Compound; Symmetry; Case; Theory; Remark; Result
ordered Ga₀.₂Al₀.₈P; Imm2; C at the P position, Wyck. 4d, x/a = 0, y/b = 0.3, z/c = 0.75; r2SCAN with HSE06 band edges; -; "(0/-) defect level above the top of the valence band 0.07 eV; (0/-) defect level below the bottom of the conduction band 2.20 eV"
corundum-type Mg₄Ta₂O₉; -; Mg self-interstitial; r2SCAN with HSE06 band edges; further charges may be stable; "(2+/+) defect level above the top of the valence band 5.00 eV; (2+/+) defect level below the bottom of the conduction band 0.95 eV; (+/0) defect level above the top of the valence band 5.23 eV; (+/0) defect level below the bottom of the conduction band 0.73 eV"
Fr2ZrW3O12; C2; Pm on Zr's site; r2SCAN with HSE06 band edges; 4f levels left out; "(2+/+) defect level above the top of the valence band 1.26 eV; (2+/+) defect level below the bottom of the conduction band 3.13 eV; (+/-) defect level above the top of the valence band 1.30 eV; (+/-) defect level below the bottom of the conduction band 3.08 eV"
Zn2SeS; R3m; interstitial H; HSE06; -; "(+/-) defect level above the top of the valence band 1.77 eV; (+/-) defect level below the bottom of the conduction band 0.85 eV"
β-Ga₂O₃; C2/m; O vacancy; r2SCAN; -; (2+/0) defect level above the top of the valence band 1.80 eV
h-BN; P6₃/mmc; interstitial Ta; HSE06; -; "(2+/+) defect level above the top of the valence band 1.98 eV; (2+/+) defect level below the bottom of the conduction band 3.54 eV; (+/0) defect level below the bottom of the conduction band 2.54 eV; (0/-) defect level above the top of the valence band 4.65 eV; (0/-) defect level below the bottom of the conduction band 0.87 eV"
Ba2 Ge1 S10 Sb4; P4₂/mbc; Te at the Sb position, 8h position, fractional coordinates 0.13, 0.41, 0; r2SCAN+rVV10 with HSE06 band edges; further charges may be stable; "(+/-) defect level above the top of the valence band 1.03 eV; (+/-) defect level below the bottom of the conduction band 0.83 eV"
Ag1 Al3 As2 Te2; P4̄m2; Te vacancy; DD-RSH-CAM; -; "(0/-) defect level above the top of the valence band 0.90 eV; (0/-) defect level below the bottom of the conduction band 0.83 eV; (-/2-) defect level above the top of the valence band 1.47 eV; (-/2-) defect level below the bottom of the conduction band 0.26 eV"
amorphous La2O3; -; interstitial N, mean over sites; HSE06; "this method failed its lab check; a learned potential made the glass"; "(2-/3-) defect level above the top of the valence band 2.42 eV; (2-/3-) defect level below the bottom of the conduction band 2.37 eV; (+/-) defect level above the top of the valence band 2.23 eV; (+/-) defect level below the bottom of the conduction band 2.55 eV; (-/3-) defect level above the top of the valence band 2.78 eV; (-/3-) defect level below the bottom of the conduction band 2.00 eV"
Sm3Au3Bi4; I-43d; interstitial Bi; r2SCAN+rVV10 with HSE06 band edges; 4f levels left out; "(3+/2+) defect level above the top of the valence band 0.35 eV; (3+/2+) defect level below the bottom of the conduction band 0.42 eV; (2+/+) defect level above the top of the valence band 0.40 eV; (2+/+) defect level below the bottom of the conduction band 0.37 eV; (+/0) defect level above the top of the valence band 0.77 eV; (+/0) defect level below the bottom of the conduction band 0.00 eV"
Ba1 F4 Mg1; Cmc2₁; S at the F position, crystallographic site 4a located at 0, 0.08, 0.55; r2SCAN with HSE06 band edges; further charges may be stable; "(0/-) defect level above the top of the valence band 4.54 eV; (0/-) defect level below the bottom of the conduction band 4.77 eV"
α-Al₂O₃; -; pair made of La at the Al position and an O vacancy; PBE0; -; "(2+/+) defect level above the top of the valence band 4.59 eV; (+/0) defect level above the top of the valence band 5.07 eV; (0/-) defect level above the top of the valence band 7.37 eV; (-/2-) defect level above the top of the valence band 8.33 eV"
amorphous Hf–O (33.3 at.% Hf and 66.7 at.% O); -; Au at the Hf position, site-averaged; HSE06; "this method failed its lab check; a learned potential made the glass"; "(-/3-) defect level above the top of the valence band 2.79 eV; (-/3-) defect level below the bottom of the conduction band 2.82 eV"
Au2 O7 Se2; Pba2; interstitial Cu; HSE06; further charges may be stable; "(2+/+) defect level above the top of the valence band 0.84 eV; (2+/+) defect level below the bottom of the conduction band 2.16 eV; (+/0) defect level above the top of the valence band 2.33 eV; (+/0) defect level below the bottom of the conduction band 0.67 eV; (0/-) defect level above the top of the valence band 2.94 eV; (0/-) defect level below the bottom of the conduction band 0.06 eV"
Ag2 O7 W2; P1̄; S at the O position, atomic position 2i: 0.17, 0.51, 0.7; r2SCAN with HSE06 band edges; -; "(2+/+) defect level above the top of the valence band 0.37 eV; (2+/+) defect level below the bottom of the conduction band 2.48 eV; (+/0) defect level above the top of the valence band 0.45 eV; (+/0) defect level below the bottom of the conduction band 2.41 eV"
double perovskite Ba₂YTaO₆; Fm3̄m; Zr at the Y position; r2SCAN with HSE06 band edges; The perfect crystal gains by a distortion that a defect or a carrier set off in another calculation, so it is probably unstable at 0 K, and these numbers are for the undistorted form; "(+/0) defect level above the top of the valence band 4.96 eV; (+/0) defect level below the bottom of the conduction band 0.01 eV"
Cl6 Dy1 Na3; P2₁/c; O at the Cl position, reduced coordinates (0.25, 0.69, 0.42), position 4e; r2SCAN+rVV10 with HSE06 band edges; 4f levels left out; "(2+/+) defect level above the top of the valence band 0.51 eV; (2+/+) defect level below the bottom of the conduction band 6.26 eV; (+/0) defect level above the top of the valence band 1.50 eV; (+/0) defect level below the bottom of the conduction band 5.26 eV; (0/-) defect level above the top of the valence band 1.90 eV; (0/-) defect level below the bottom of the conduction band 4.86 eV"
Hf1 O9 Si3 Sr1; P6̄c2; interstitial H; HSE06; -; "(+/-) defect level above the top of the valence band 4.32 eV; (+/-) defect level below the bottom of the conduction band 2.23 eV"
Al1 O6 Te1 Y1; P3̄1c; Y vacancy; r2SCAN with HSE06 band edges; -; "(2-/3-) defect level above the top of the valence band 2.43 eV; (2-/3-) defect level below the bottom of the conduction band 3.20 eV"
ferroelectric LiNbO3; R3c; Ga on Li's site; r2SCAN with HSE06 band edges; further charges may be stable; "(2+/+) defect level above the top of the valence band 4.43 eV; (2+/+) defect level below the bottom of the conduction band 0.60 eV"
Bi1 Sb1 Te3; R3m; Sb self-interstitial; r2SCAN+rVV10 with HSE06 band edges; further charges may be stable; "(3+/-) defect level above the top of the valence band 0.62 eV; (3+/-) defect level below the bottom of the conduction band 0.03 eV"
Au1 Ga1 S2; Cc; Ga self-interstitial; r2SCAN with HSE06 band edges; -; "(2+/+) defect level above the top of the valence band 0.06 eV; (2+/+) defect level below the bottom of the conduction band 2.09 eV; (+/-) defect level above the top of the valence band 1.47 eV; (+/-) defect level below the bottom of the conduction band 0.67 eV"
Ag1 In1 S4 Zn2; I4̄2m; In-on-Zn antisite; HSE06; -; "(+/0) defect level above the top of the valence band 2.15 eV; (+/0) defect level below the bottom of the conduction band 0.03 eV"
Ba3Al2F12; Pnnm; O on F's site, site 4f at 0 0.5 0.37; HSE06; -; "(+/0) defect level above the top of the valence band 0.59 eV; (+/0) defect level below the bottom of the conduction band 8.62 eV; (0/-) defect level above the top of the valence band 3.16 eV; (0/-) defect level below the bottom of the conduction band 6.06 eV"
Bi4 O11 V2; P1̄; interstitial H; r2SCAN with HSE06 band edges; -; "(+/0) defect level above the top of the valence band 2.18 eV; (+/0) defect level below the bottom of the conduction band 1.12 eV"
Ba1 F6 Ge1; R3̄m; Cr at the Ge position; r2SCAN with HSE06 band edges; Its formation energy is below zero at every Fermi level, so either the crystal takes up this defect in bulk, or a competing phase that would limit it isn't listed; "(-/3-) defect level above the top of the valence band 7.91 eV; (-/3-) defect level below the bottom of the conduction band 0.65 eV"
As1 B1 Ba3 O3; P6₃/mmc; O vacancy; HSE06; further charges may be stable; "(2+/+) defect level above the top of the valence band 0.28 eV; (2+/+) defect level below the bottom of the conduction band 2.02 eV; (+/0) defect level above the top of the valence band 0.82 eV; (+/0) defect level below the bottom of the conduction band 1.47 eV"
K2 O3 Ti1; Cmcm; interstitial H; HSE06; -; "(+/-) defect level above the top of the valence band 3.88 eV; (+/-) defect level below the bottom of the conduction band 1.31 eV"
orthorhombic perovskite ScAlO₃; -; interstitial H; HSE06; -; "(+/-) defect level above the top of the valence band 4.84 eV; (+/-) defect level below the bottom of the conduction band 1.73 eV"
gamma-Y2Si2O7; P21/c; P on Si's site; r2SCAN with HSE06 band edges; -; "(+/-) defect level above the top of the valence band 5.13 eV; (+/-) defect level below the bottom of the conduction band 1.59 eV; (-/3-) defect level above the top of the valence band 6.32 eV; (-/3-) defect level below the bottom of the conduction band 0.41 eV"
bismuthinite (Bi₂S₃); Pnma; S self-interstitial; HSE06; -; "(4+/2+) defect level above the top of the valence band 0.70 eV; (4+/2+) defect level below the bottom of the conduction band 1.29 eV; (2+/0) defect level above the top of the valence band 0.88 eV; (2+/0) defect level below the bottom of the conduction band 1.11 eV; (0/2-) defect level above the top of the valence band 1.75 eV; (0/2-) defect level below the bottom of the conduction band 0.23 eV"
schafarzikite-type MgSb₂O₄; -; Mg self-interstitial; HSE06; further charges may be stable; "(2+/+) defect level above the top of the valence band 2.09 eV; (2+/+) defect level below the bottom of the conduction band 1.33 eV"